{"compound": "zincblende cadmium(II) selenide", "method": "HSE06", "unit cell volume (Z = 4) [Å³]": 231.9, "volume per atom [Å³]": 28.99}
{"compound": "LuMnSn", "space_group": "P4/nmm", "method": "r²SCAN", "conventional cell volume (Z = 2) [Å³]": 134.6}
{"compound": "olivine-type NaErGeO4", "method": "HSE06", "unit-cell volume (28 atoms) [Å³]": 380.8}
{"compound": "niobium(II) sulfide", "space_group": "P-6m2", "method": "PET-OMat-S (machine-learned potential)", "conventional cell volume (Z = 1) [Å³]": 31.71}
{"compound": "AuAgIn6", "space_group": "R-3m", "method": "PBE", "volume of the unit cell (hexagonal axes, 24 atoms) [Å³]": 601.7}
{"compound": "PdPtGe2S4Se2", "space_group": "Cm", "method": "rVV10", "volume of the unit cell [Å³]": 464.4, "number of atoms in the cell": 20}
{"compound": "CSi3", "space_group": "P-4m2", "method": "PBEsol", "unit cell volume [Å³]": 58.31, "number of formula units Z": 1}
{"compound": "Zr3Se2", "space_group": "I4/mmm", "method": "BEEF-vdW", "unit-cell volume [Å³]": 227.4, "number of atoms in the cell": 10, "volume per atom [Å³]": 22.74}